Simulation summary

When tetragonal strontium titanate is calculated with r²SCAN, the unit-cell volume (Z = 4) is 238.4 Å³.

We ran HSE06 on Tl2Zn3S4 (space group C222) and found that its unit cell volume (18 atoms) is 421.6 Å³.

When C11b Cr2Al (space group I4/mmm) is calculated with LAK, the volume of the conventional unit cell is 76.20 Å³ and the number of formula units Z is 2.

When Mg2MnIr5B2 (space group P4/mbm) is calculated with r²SCAN, the unit cell volume is 258.4 Å³ and the number of formula units Z is 2.

We ran PBEsol on VNbO4 (space group I-4m2) and found that its unit cell volume (Z = 2) is 143.4 Å³.

When Rb2(NH2)Cl (space group Pmmn) is calculated with r²SCAN+rVV10, the volume of the unit cell (12 atoms) is 225.0 Å³.

We ran PBEsol on Cd3HgS3Se (space group P3m1) and found that its volume of the conventional unit cell is 205.4 Å³ and its number of formula units Z is 1.

We ran r²SCAN on Co4Be16Al3 (space group P-43m) and found that its volume of the conventional unit cell (23 atoms) is 208.8 Å³.